Computed values

O3-type NaFeO2
functional: DFT-PBEsol
remark: not the ground state
volume of the unit cell (hexagonal axes, 12 atoms): 126.0 Å³

YBiO2I2 (P4mm)
functional: DFT (LDA)
volume of the unit cell (6 atoms): 138.2 Å³
volume per atom: 23.04 Å³

YAlCO (P63mc)
functional: DFT-PBEsol
volume of the unit cell: 105.6 Å³
number of atoms in the cell: 8

Cu2GaAlO4 (P-3m1)
functional: DFT-PBEsol
volume of the unit cell: 83.46 Å³
number of formula units Z: 1

AgBi4Te2 (P3m1)
functional: r2SCAN+rVV10
volume of the unit cell: 454.7 Å³
number of formula units Z: 2

C16H13BrO2S (P-1)
functional: r2SCAN+rVV10
volume of the unit cell: 660.7 Å³
number of atoms in the cell: 66

NbW2S5Cl (R3m)
functional: HSE06+D3
volume of the unit cell (hexagonal axes): 464.9 Å³
number of formula units Z: 3
volume per atom: 17.22 Å³

Y6PdPtAg4 (I4/mmm)
functional: DFT-PBEsol
volume of the unit cell: 531.5 Å³
number of formula units Z: 2

NiRh4Ge2 (Pnma)
functional: DFT (r2SCAN)
volume of the unit cell (28 atoms): 376.3 Å³

Nb2MoN3 (P-6m2)
functional: DFT (r2SCAN)
volume of the unit cell: 63.68 Å³
number of formula units Z: 1

SrCuP (P-6m2)
functional: PET-OMAD-S (machine-learned potential)
volume of the unit cell: 60.57 Å³
number of atoms in the cell: 3

SbCl3 (R3c)
functional: PBE+D3
volume of the unit cell (hexagonal axes): 729.4 Å³
number of atoms in the cell: 24

Li2GaAlO4 (I-4)
functional: PET-MAD-S 1.6 (machine-learned potential)
volume of the unit cell: 166.1 Å³
number of formula units Z: 2

LiCaIrH6 (F-43m)
functional: DFT (LDA)
volume of the unit cell: 320.8 Å³
number of atoms in the cell: 36

Ag2In (R-3m)
functional: MACE-MPA-0 (machine-learned potential)
volume of the unit cell (hexagonal axes, Z = 3): 181.5 Å³

AgPd2AuGe2 (P3m1)
functional: DFT-PBEsol
volume of the unit cell (Z = 1): 96.10 Å³